Formula & Space group & Theory & Remark & Maximum zone-center phonon frequency (no LO-TO splitting) [cm-1] \\
\hline
AsNiSc$_2$ & Amm2, #38 & PET-OMat-S (machine-learned potential) & without LO-TO splitting & 250 \\